First-principles data

When copper niobate (P-1) is calculated with r2SCAN meta-GGA, the net magnetic moment is 0.00 μB/atom.
We ran r2SCAN meta-GGA on BaAg3Au2 (P6/mmm) and found that its formation energy is -0.35 eV/atom.
When AgTe<sub>2</sub> (Pa-3) is calculated with r2SCAN+rVV10, the density is 7.15 g/cm³, the energy above competing phases is 10 meV/atom, the cohesive energy is 2.76 eV/atom and the states at Fermi level is 0.59 per eV per atom.
When LiTl<sub>3</sub>Mn<sub>2</sub>Cl<sub>8</sub> (P-3m1) is calculated with r2SCAN+U+rVV10, the nearest neighbours (Mn–Cl) is 2.30 Å, the nearest neighbours (Li–Cl) is 2.53 Å and the nearest neighbours (Tl–Cl) is 2.97 Å.
When Sc5Ga3 (C2/m) is calculated with r2SCAN meta-GGA, the electrons per atom (filled shells, Sc 3d) is 1.7, the band centre from the Fermi level (filled shells, Sc 3d) is -1.16 eV, the electrons per atom (filled shells, Ga 4s) is 1.3, the band centre from the Fermi level (filled shells, Ga 4s) is -6.18 eV, the electrons per atom (filled shells, Ga 4p) is 2.8 and the band centre from the Fermi level (filled shells, Ga 4p) is -1.66 eV.
We ran r2SCAN+D3(BJ) on CSe (Pnma) and found that its computed band gap is 2.71 eV.
We ran HISS+SOC on InGaTe (P3m1) (-2% uniaxial deformation along [0001]) and found that its computed band gap is 0.00 eV.
When Mg<sub>2</sub>NiO<sub>3</sub> (Immm) is calculated with r2SCAN meta-GGA, the Curie Weiss temperature is -192 K.
We ran r2SCAN meta-GGA on BaRu<sub>2</sub>Ga<sub>9</sub> (P6/mmm) and found that its formation energy is -0.39 eV/atom.
When p-type carriers in sulvanite (Cu<sub>3</sub>VS<sub>4</sub>) is calculated with r2SCAN + SOC (remark: The undoped crystal's own electrons and holes change the coefficient by 10 μV/K or more up to 10¹⁸ per cm³ at 900 K, and the second set's often at heavier doping and lower temperature too. Those values hang on the gap, and on giving electrons and holes the same relaxation time. r2SCAN usually makes a gap too narrow. HSE06 gives these bands a gap of 2.01 eV), the highest power factor over relaxation time (300 K) is 16 ×10¹⁰ W/(m K² s), the highest power factor over relaxation time (600 K) is 42 ×10¹⁰ W/(m K² s) and the highest power factor over relaxation time (900 K) is 59 ×10¹⁰ W/(m K² s).
We ran r2SCAN meta-GGA on Y(CN<sub>2</sub>)F (Cmcm) and found that its highest phonon frequency is 2241 cm-1, its highest longitudinal phonon frequency at gamma is 2240 cm-1, its mean phonon frequency is 510 cm-1, its Debye temperature of the mean phonon frequency is 979 K, its widest phonon gap is 708 cm-1 and its zero point energy is 94.9 meV/atom.
We ran r2SCAN+rVV10 on MgRhF<sub>6</sub> (C2/m) and found that its layer net moment is 1 μB per formula unit, its layer thickness between outermost nuclei is 2.51 Å, its layer spacing in the crystal is 4.09 Å and its shortest contact between layers is 2.83 Å.
We ran r2SCAN+U on YFeIrO<sub>6</sub> (P-31c) and found that its electron mass (in the ab plane) is 1.3 m_e and its electron mass (along c) is 0.76 m_e.
We ran r2SCAN+U+rVV10 shifted to the HSE06 gap on NaMnBr5 (P-1) and found that its computed onset above band gap is 0.24 eV, its onset of direct absorption at 10 per μm is 0.82 eV, its direct absorption at 589 nm is 31 per μm and its efficiency of an ideal solar cell 0.5 μm thick by direct absorption is 12.1 %.
When Na2BaNp2O7 (I4/mmm) is calculated with r2SCAN+U, the energy above hull is 50 meV/atom and the density is 6.81 g/cm³.
We ran r2SCAN meta-GGA on La<sub>4</sub>Ni<sub>3</sub>C<sub>5</sub> (C2/m) and found that its resistivity times mean free path along worst axis is 60.6 ×10⁻¹⁶ Ω m².